[DFT (r2SCAN)] MgMnNiRh (F-43m): formation energy relative to the convex hull = 39 meV/atom, cohesive energy = 4.10 eV/atom, DOS(EF) = 0.38 per eV per atom, bare Sommerfeld coefficient = 3.56 mJ/(mol K²), D_calc = 7.34 g/cm³
[DFT (PBEsol)] A15 Nb3Rh: minimum optical phonon frequency ω_min at the Γ point (imaginary modes negative) = 108.4 cm⁻¹, mean linear expansion coefficient α at 300 K = 5.674 ppm/K, mode-averaged Grüneisen parameter at T = 300 K = 1.550, molar heat capacity at constant pressure and 300 K = 97.60 J/(mol K), third-law entropy at 298.15 K = 133.24 J/(mol K)
[r²SCAN+rVV10] amorphous Hf52Zr39La9 oxide (remark: a learned potential made the glass): vibrational entropy S_vib at 300 K = 2.42 k_B per atom, zero-point energy = 66.4 meV/atom
[PBEsol+DMFT] SrVSb2 (R-3m): Sommerfeld coefficient γ = 61.04 mJ/(mol K²)
[PBEsol+DMFT] VSn3S5Se3 (Cm): Sommerfeld coefficient γ = 47.18 mJ/(mol K²)
[DFT (r2SCAN)] Cr2Fe5 (I4/mmm): formation energy relative to the convex hull = 78 meV/atom, cohesive energy = 4.25 eV/atom, DOS(EF) = 0.58 per eV per atom, bare Sommerfeld coefficient = 9.52 mJ/(mol K²), D_calc = 7.53 g/cm³
[DFT (r2SCAN)] CaAu8Sn2 (Immm): formation energy relative to the convex hull = 59 meV/atom, cohesive energy = 3.51 eV/atom, DOS(EF) = 0.30 per eV per atom, bare Sommerfeld coefficient = 7.8 mJ/(mol K²), D_calc = 13.34 g/cm³, E_form (SOC) = -0.235 eV/atom
[DFT (r2SCAN)] Zr2FeZn3 (R-3m): formation energy relative to the convex hull = 73 meV/atom, cohesive energy = 3.67 eV/atom, DOS(EF) = 0.68 per eV per atom, bare Sommerfeld coefficient = 9.60 mJ/(mol K²), D_calc = 7.38 g/cm³
[r²SCAN+rVV10, harmonic] Li2CN2 (I4/mmm): r2SCAN ratio of the top to the bottom of the first phonon gap (1 if gapless) = 1.13, r2SCAN-calculated energy of zero-point motion = 106.1 meV/atom, harmonic vibrational entropy at 298 K from r2SCAN = 69.5 J/(mol K)
[DFT (r2SCAN)] Ta2NbWCo2 (Fmm2): formation energy relative to the convex hull = 74 meV/atom, cohesive energy = 6.71 eV/atom, DOS(EF) = 0.79 per eV per atom, bare Sommerfeld coefficient = 11.16 mJ/(mol K²), D_calc = 13.99 g/cm³, E_form (SOC) = -0.089 eV/atom
[DFT (r2SCAN)] CuAu6Ge (I4/mmm): formation energy relative to the convex hull = 77 meV/atom, cohesive energy = 3.48 eV/atom, DOS(EF) = 0.29 per eV per atom, bare Sommerfeld coefficient = 5.36 mJ/(mol K²), D_calc = 16.33 g/cm³, E_form (SOC) = 0.059 eV/atom
[PBEsol+DMFT] WCo3 (I4/mmm): Sommerfeld coefficient γ = 15.596 mJ/(mol K²)
[DFT (r2SCAN)] Mn3VS8 (P63mc): formation energy relative to the convex hull = 70 meV/atom, cohesive energy = 3.94 eV/atom, DOS(EF) = 0.33 per eV per atom, bare Sommerfeld coefficient = 9.5 mJ/(mol K²), D_calc = 3.62 g/cm³
[PBEsol+DMFT] Cr5Ir (P4/mmm): Sommerfeld coefficient γ = 19.344 mJ/(mol K²)
[DFT (r2SCAN)] δ-TaON: molar heat capacity at constant volume at 50 K = 9.3 J/(mol K), molar heat capacity at constant volume at 100 K = 24.6 J/(mol K), molar heat capacity at constant volume at 200 K = 43.8 J/(mol K), molar heat capacity at constant volume at 298 K = 54.9 J/(mol K), molar heat capacity at constant volume at 600 K = 68.1 J/(mol K), molar heat capacity at constant volume at 1000 K = 72.0 J/(mol K)
[PET-MAD, anharmonic (SCPH), at 300 K, on a structure that the potential relaxed and DFT didn't] CsCu3TiSe4 (P2_1/m), temperature: 300: V(300 K) from SCPH with an ML potential = 25.43 Å³ per atom, S_vib (300 K, SCPH, MLIP) = 365.4 J/(mol K)
[DFT (r2SCAN)] Ba3In (P6_3/mmc): formation energy relative to the convex hull = 58 meV/atom, cohesive energy = 2.43 eV/atom, DOS(EF) = 0.43 per eV per atom, bare Sommerfeld coefficient = 4.08 mJ/(mol K²), D_calc = 4.87 g/cm³
[DFT (r2SCAN)] CaYZnGa (F-43m): formation energy relative to the convex hull = 53 meV/atom, cohesive energy = 3.09 eV/atom, DOS(EF) = 0.38 per eV per atom, bare Sommerfeld coefficient = 3.60 mJ/(mol K²), D_calc = 4.72 g/cm³
[DFT (r2SCAN)] SrGe5 (Imma): formation energy relative to the convex hull = 163 meV/atom, cohesive energy = 3.66 eV/atom, DOS(EF) = 0.24 per eV per atom, bare Sommerfeld coefficient = 3.42 mJ/(mol K²), D_calc = 5.58 g/cm³
[DFT (r2SCAN)] Nb2ZnIn (I4/mmm): formation energy relative to the convex hull = 48 meV/atom, cohesive energy = 4.29 eV/atom, DOS(EF) = 0.35 per eV per atom, bare Sommerfeld coefficient = 3.32 mJ/(mol K²), D_calc = 8.60 g/cm³
[PBEsol+DMFT] HfTi2N2 (Immm): Sommerfeld coefficient γ = 5.695 mJ/(mol K²)
[r²SCAN+rVV10] Na2AgSb (Cmcm): phonon entropy at 50 K = 28.8 J/(mol K), phonon entropy at 100 K = 72.8 J/(mol K), phonon entropy at 200 K = 133.2 J/(mol K), phonon entropy at 298 K = 171.6 J/(mol K), phonon entropy at 600 K = 240.0 J/(mol K), phonon entropy at 1000 K = 290.8 J/(mol K)
[PBEsol+DMFT] TiPd2Cd (P4/mmm): Sommerfeld coefficient γ = 12.040 mJ/(mol K²)
[PBEsol+DMFT] Fe6AlSnC2 (P4/mmm), P4/mmm chemical order, 67% hetero-pairs: Sommerfeld coefficient γ = 118.7 mJ/(mol K²)
[r²SCAN+rVV10] amorphous 88.3HfO2-11.7Ta2O5 (mol%) (remark: a learned potential made the glass): vibrational entropy S_vib at 300 K = 2.47 k_B per atom, zero-point energy = 68.4 meV/atom
[PBEsol+DMFT] K2MgCoH6 (P-3m1): Sommerfeld coefficient γ = 9.09 mJ/(mol K²)
[DFT (r2SCAN)] Er3Fe2Ge3 (Cmcm): formation energy relative to the convex hull = 59 meV/atom, DOS(EF) = 0.51 per eV per atom, bare Sommerfeld coefficient = 9.60 mJ/(mol K²), D_calc = 9.04 g/cm³, total magnetic moment without the 4f contribution = 0.00 μB per formula unit
[DFT (r2SCAN)] Co2RhSe4 (P-1): formation energy relative to the convex hull = 42 meV/atom, cohesive energy = 3.94 eV/atom, DOS(EF) = 0.35 per eV per atom, bare Sommerfeld coefficient = 5.67 mJ/(mol K²), D_calc = 7.25 g/cm³
[DFT (PBEsol)] BaCuP (P-6m2): third-law entropy at 298.15 K = 109.44 J/(mol K)
[PBEsol+DMFT] CrGe (P213), +1.5% biaxial strain in the (001) plane, other dimensions held: Sommerfeld coefficient γ = 23.92 mJ/(mol K²)
[PBEsol+DMFT] NiCo3 (Pm-3m), same cell size and shape as MoCo3: Sommerfeld coefficient γ = 103.48 mJ/(mol K²)
[DFT (r2SCAN)] La2CoPt3Si4 (P-4m2): formation energy relative to the convex hull = 0.0 meV/atom, cohesive energy = 5.90 eV/atom, DOS(EF) = 0.42 per eV per atom, bare Sommerfeld coefficient = 10.0 mJ/(mol K²), D_calc = 9.61 g/cm³, E_form (SOC) = -1.069 eV/atom